Sr2CoGa3 (No. 194)
functional: DFT (r2SCAN)
strontium 4d density of states at the Fermi energy per eV per strontium atom: 0.31
cobalt 3d density of states at the Fermi energy per eV per cobalt atom: 0.86
gallium 4s density of states at the Fermi energy per eV per gallium atom: 0.058
gallium 4p density of states at the Fermi energy per eV per gallium atom: 0.33

Ag2HgSnTe2S2 (No. 5), Hg-site Gd
functional: hybrid DFT (HSE06)
remark: 4f levels left out
(+1/0) thermodynamic transition level above the valence band edge: 0.65 eV
donor ionization energy (+1/0): 0.00 eV

ZrAlSb (No. 129)
functional: r2SCAN+rVV10
net magnetization: 0.00 μB per atom

Al2Te5 (No. 12), electrons
functional: HSE06 with spin–orbit coupling
(S²σ/τ)_max at T = 300 K: 5.7 ×10¹⁰ W/(m K² s)
(S²σ/τ)_max at T = 600 K: 19 ×10¹⁰ W/(m K² s)
(S²σ/τ)_max at T = 900 K: 37 ×10¹⁰ W/(m K² s)

Mg2NiCl6 (C2/m)
functional: hybrid DFT (HSE06)
max. abs. magnetic moment per Ni atom (within atomic spheres): 1.69 μB

LaSe3 (No. 63)
functional: r2SCAN+rVV10
width of the hyperbolic region: 2.28 eV
mean imaginary dielectric constant ε₂ due to interband transitions at wavelengths of 800 to 2500 nm: 8.9

BiFeO3 (No. 148)
functional: r2SCAN with spin–orbit coupling
oxygen orbital moment m_orb for the [1 0.49 0.01] spin direction: 0.000 μB

SrCuF4 (No. 36)
functional: r2SCAN and HSE06
maximum thickness-shear electromechanical coupling coefficient k²: 10.1 %
maximum effective transverse piezoelectric stress constant of a clamped thin film: 0.60 C m⁻²
largest piezoelectric energy harvesting (PEH) figure of merit: 4.3 GPa